Calculated properties

CrAsTe (No. 198) / DFT-r2SCAN / E_hull 5 meV/atom / crystal binding energy relative to isolated atoms 3.22 eV per atom / mass per unit volume 6.48 g cm⁻³ / spin-orbit-corrected formation energy per atom -0.337 eV per atom
Ba₂LaWO₆ (No. 14) / r²SCAN+U / E_hull 32 meV/atom / mass per unit volume 7.17 g cm⁻³
Li₄MoBr₆F (No. 216) / r²SCAN+U+rVV10 / E_hull 73 meV/atom / mass per unit volume 3.34 g cm⁻³
C₃H₉NO₃S (No. 19) / r²SCAN+rVV10 / E_hull 128 meV/atom / crystal binding energy relative to isolated atoms 4.10 eV per atom / mass per unit volume 1.65 g cm⁻³
RaCuScSe₃ (No. 63) / r²SCAN+rVV10 / E_hull 0.0 meV/atom / crystal binding energy relative to isolated atoms 4.73 eV per atom / mass per unit volume 6.43 g cm⁻³ / spin-orbit-corrected formation energy per atom -1.705 eV per atom
NiTi₃Sb₂(PO₄)₆ (No. 146) / r²SCAN+U / E_hull 62 meV/atom / mass per unit volume 3.54 g cm⁻³ / spin-orbit-corrected formation energy per atom -2.464 eV per atom
BaMg₂(BO₃)₂ (No. 2) / DFT-r2SCAN / E_hull 71 meV/atom / crystal binding energy relative to isolated atoms 6.05 eV per atom / mass per unit volume 3.35 g cm⁻³
Fr₂Na₂IrO₄ (No. 12) / DFT-r2SCAN / E_hull 6 meV/atom / mass per unit volume 7.25 g cm⁻³ / spin-orbit-corrected formation energy per atom -1.346 eV per atom